First-principles data

| formula | space group | functional | remark | result |
|---|---|---|---|---|
| CdTe | P4$_{2}$/mnm, No. 136 | DFT-PBEsol | - | unit-cell volume (Z = 4) 288.4 Å³; volume per atom 36.05 Å³ |
| Mo3Sb7 | Im-3m | DFT (r2SCAN) | - | cell volume V (Z = 4) 890.4 Å³; volume per atom 22.26 Å³ |
| GaHfMoO$_{6}$ | P4$_{2}$nm, No. 102 | r2SCAN+U | - | conventional cell volume (18 atoms) 202.1 Å³; volume per atom 11.23 Å³ |
| Sn$_{3}$Si$_{3}$C$_{4}$Ge$_{2}$ | P3m1, No. 156 | rev-vdW-DF2 | - | unit cell volume (12 atoms) 201.3 Å³ |
| V$_{5}$Se$_{2}$ | I4/mmm, No. 139 | vdW-DF3-opt1 | - | conventional cell volume (Z = 2) 212.5 Å³ |
| F | C2/m, No. 12 | r2SCAN+D3(BJ) | doubtful | volume of the unit cell (4 atoms) 56.92 Å³; volume per atom 14.23 Å³ |
| ZrTaSi$_{2}$ | R-3m, No. 166 | DFT-PBE | - | unit cell volume (hexagonal axes, 12 atoms) 219.4 Å³ |
| Ga2AlN3 | P3m1 | DFT (LDA) | - | cell volume 66.64 Å³; number of formula units Z 1; volume per atom 11.11 Å³ |
| AlGa3S2Se4 | P1 | DFT (r2SCAN) | - | volume of the unit cell (10 atoms) 242.8 Å³ |
| BaLa2F8 | C2/m | hybrid DFT (HSE06) | - | unit cell volume (22 atoms) 356.2 Å³ |
| D022 NbAl$_{3}$ | - | r2SCAN-L | - | volume of the conventional unit cell 125.2 Å³; number of formula units Z 2 |
| GaAs | P6$_{3}$/mmc, No. 194 | DFT-PBE | - | unit cell volume 79.45 Å³; number of formula units Z 2; volume per atom 19.86 Å³ |